When RbPuMo2O8 in P-3m1, No. 164 is calculated with r2SCAN, the nearest-neighbour bond length d(Mo–O) is 1.72 Å, the nearest-neighbour bond length d(Pu–O) is 2.32 Å and the nearest-neighbour bond length d(Rb–O) is 3.02 Å.
We ran r2SCAN+rVV10 on Ag2AsPSe4 in P1, No. 1 and found that its nearest-neighbour bond length d(P–Se) is 2.25 Å, its nearest-neighbour bond length d(As–Se) is 2.36 Å and its nearest-neighbour bond length d(Ag–Se) is 2.58 Å.